First-principles data

## Sr₃Pd₂Zn [#62]
r2SCAN results
electronic DOS at the Fermi energy: 0.51 per eV per atom

## cotunnite-type CaH₂, V(H) center, Wyckoff 4c, x = 0.36, y = 0.25, z = 0.43, in the chemical potential limit that most favors the defect
r2SCAN with HSE06 band edges results
remark: further charges may be stable
formation energy (charge +1, Fermi level at VBM): -2.32 eV
formation energy (charge 0, Fermi level at VBM): 0.41 eV
formation energy (charge -1, Fermi level at VBM): 4.39 eV

## In₃Al₂NP₄ [#8], Fe(Al) center (next to 4 P), 1/6 substitution
MS-B86bl results
remark: doubtful: the moment doesn't fit the electron count, so bands are partly filled on this k-mesh
computed E_LUMO − E_HOMO: 0.000 eV

## orthorhombic CsPbBr₃
PBEsol results
formation energy per atom: -1.43 eV/atom

## Hf₄TaN₄ [#87]
Eliashberg theory (on r2SCAN's linear response, with PBEsol's spin-orbit correction) results
product λ⟨ω²⟩ of EPC constant and mean square phonon frequency in r2SCAN, with any SOC correction: 754 meV²
Allen-Dynes logarithmic average frequency ω_ln (r2SCAN, any SOC correction included): 25.4 meV

## SrCaO2 [P-3m1], P-3m1 order with 12% unlike pairs
SCAN results
remark: doubtful: it includes the strain energy of another functional's geometry
formation energy per atom: -3.02 eV/atom

## La₃PSe₂ [#15]
r2SCAN+rVV10 results
colour parameter L*: 46
colour parameter a*: -12
colour coordinate b*: -13
C*_ab: 18

## HfZrSi₂O₈ [#119]
r2SCAN results
maximum phonon wavenumber: 1113 1/cm
zone-center wavenumber ν_LO of the highest longitudinal mode: 1105 1/cm
average phonon wavenumber: 476 1/cm
Debye temperature from the first moment of the phonon density of states: 912 K
maximum phonon gap width Δω_max: 194 1/cm
phonon zero-point energy E_ZP: 88.5 meV per atom

## PdRu [#164], 4/4 superlattice
PBEsol results
mean atomic volume: 13.9 Å3/atom

## Pm-3m ScAl3(100) on Imm2 Cu2GeTe3(010)
r2SCAN+rVV10 results
work of separation W_sep: 1.36 J m⁻²
shortest nearest-neighbour distance across the interface: 2.44 Å
contact potential difference V_CPD: -0.172 eV

## rhombohedral LaAlO3 [R-3c], vacancy of O next to a vacancy of O
HSE06 results
complex binding energy (neutral defects, positive if bound): 0.30 eV

## YRh₂Ge₂ [#129]
r2SCAN results
absorption cross section per unit volume of a small sphere in water from 400 to 700 nm: 22 μm²/μm³
absorption cross section per unit volume of a small sphere in water from 700 to 1350 nm: 6.1 μm²/μm³

## alpha-BeO, (Li(Be)–B(Be)) defect complex
r2SCAN results
complex binding energy (B(Be)[+] + Li(Be)[0] ⇌ (B(Be)–Li(Be))[+], positive if bound): 0.32 eV
complex binding energy (B(Be)[+] + Li(Be)[−] ⇌ (B(Be)–Li(Be))[0], positive if bound): 0.84 eV
complex binding energy (B(Be)[−] + Li(Be)[−] ⇌ (B(Be)–Li(Be))[2−], positive if bound): -0.21 eV

## Na2Ti2Sb2O [I4/mmm], (103) surface, ending in half a plane of Ti over Na
r2SCAN results
surface energy σ: 0.81 J m⁻²

## Nd₂Mo₄O₁₅ [#2]
r2SCAN results
hole effective mass along the a axis: 4.5 m_e

## Rb₃Ce₂SnS₆ [#12]
r2SCAN+rVV10 results
elastic stiffness constant C44: 25.0 GPa
elastic stiffness constant C55: 25.0 GPa
elastic stiffness constant C66: 26.5 GPa
elastic stiffness constant C15: -10.4 GPa
elastic stiffness constant C25: 10.8 GPa
elastic stiffness constant C35: 0.6 GPa

## Cu2CdIn2Se5 [Cm], holes
r2SCAN+SOC results
remark: The undoped crystal's own electrons and holes change the coefficient by 10 μV/K or more up to 10¹⁹ per cm³ at 300 K, up to 10²⁰ at 600 K and up to 10²⁰ at 900 K, and the second set's often at heavier doping and lower temperature too. Those values, of which some even have their sign reversed, hang on the gap, and on giving electrons and holes the same relaxation time. r2SCAN can close a real gap. HSE06 gives these bands a gap of 0.58 eV
Seebeck coefficient at 300 K and a carrier concentration of 1e+18 cm⁻³: -16 uV/K
Seebeck coefficient at 300 K and a carrier concentration of 1e+19 cm⁻³: 115 uV/K
Seebeck coefficient at 300 K and a carrier concentration of 1e+20 cm⁻³: 108 uV/K
Seebeck coefficient at 300 K and a carrier concentration of 1e+21 cm⁻³: 42 uV/K

## half-Heusler TaFeSb
r2SCAN+SOC results
remark: The undoped crystal's own electrons and holes change the coefficient by 10 μV/K or more up to 10¹⁸ per cm³ at 900 K, and the second set's often at heavier doping and lower temperature too. Those values hang on the gap, and on giving electrons and holes the same relaxation time. HSE06 gives these bands a gap of 1.57 eV
σ/τ (undoped, 600 K): 0.00058 ×10¹⁸ per Ω m s
σ/τ (undoped, 900 K): 0.030 ×10¹⁸ per Ω m s

## NaSmSe₂ [#166], evaluated at temperature T = 300 K
r2SCAN+rVV10 results
50% quantile of the κ_L-weighted phonon frequency distribution for a 100 nm grain size: 70 1/cm
90% quantile of the κ_L-weighted phonon frequency distribution for a 100 nm grain size: 141 1/cm

## Fe3Mo5N8 [C2/m]
r2SCAN results
net spin moment: 0.00 μB/atom

## Zr₂IrAs [#11]
r2SCAN results
bulk modulus: 151 GPa

## Sn₂Se₃ [#15]
PBEsol results
mean Sn-site bond distance (CN = 6): 3.029 Å

## TlCdInI₂Br₄ [#5]
rev-vdW-DF2 results
formation energy per atom: -1.01 eV/atom

## NaPb₂MnBr₈ [#10]
r2SCAN+U+rVV10 results
magnetic polarization J: 0.13 T
DOS spin polarization at E_F: 64 %